- In(001) [I4/mmm]/TiAlN2(110) [P4/mmm] [rock salt (100)] stack, coincidence cell 3: r2SCAN+rVV10 separation work 0.892 J m-2, shortest interfacial contact distance 2.83 angstrom, contact potential difference Φ(film) − Φ(substrate) 1.60 eV